First-principles data

| Formula | Space group | System | Functional | Remark | CBM depth below vacuum [eV] |
|---|---|---|---|---|---|
| aluminum orthovanadate (AlVO4) | I-4, no. 82 | (112) surface plane, terminated by half a plane of O, with 2 O and AlV beneath, from the bulk band edges | DFT (r2SCAN) | - | 5.06 |
| CdI2 | R-3m | sheet, 3 layers | r2SCAN+D3(BJ)-ATM | - | 3.81 |
| Ca2 O2 Sb2 Se3 | C2/m, no. 12 | (110) surface plane, Se-terminated, with SbO beneath, from the bulk band edges | DFT (r2SCAN) | - | 3.81 |
| Gd1 H2 N1 O5 | P2_1, no. 4 | (001) surface plane, terminated by O (out of NO2), with NO (out of NO2) and O beneath, from the bulk band edges | hybrid DFT (HSE06) | - | 4.33 |
| Ba2 Li3 N4 Ta1 | C2/c, no. 15 | (10-1) surface plane, Ba-terminated, with N beneath, from the bulk band edges | DFT (r2SCAN) | - | -0.90 |
| Ge1 In1 S3 | P-31m, no. 162 | (2-1-15) surface plane, terminated by Ge0.5S1.5 (out of Ge1 In1 S3), with InGe0.5S1.5 (out of Ge1 In1 S3) and Ge1 In1 S3 beneath, from the bulk band edges | r2SCAN+rVV10 | - | 4.84 |
| Ba2 Co4 La2 O11 | Pmmm, no. 47 | (011) surface plane, terminated by half a plane of O, with O beneath, from the bulk band edges | hybrid DFT (HSE06) | - | 3.89 |
| MgZn2S3 | Imm2 | (010) surface, ending in ZnS over MgS, from the bulk band edges | DFT (r2SCAN) | - | 3.60 |
| CsBeF3 | P212121 | (001) surface, 6.5 Å film | DFT (r2SCAN) | - | 0.31 |
| GaSF | - | Sn substituting for Ga in a sheet, 1 in 12 | DFT (PBEsol) | doubtful | 5.90 |
| Ga2 O6 V1 Zn1 | C2/c, no. 15 | (11-1) surface plane, ZnO-terminated, with Ga beneath, from the bulk band edges | hybrid DFT (HSE06) | - | 4.43 |
| Cl1 O4 Sb3 | P2/c, no. 13 | (110) surface plane, Sb-terminated, with O beneath, from the bulk band edges | hybrid DFT (HSE06) | - | 2.39 |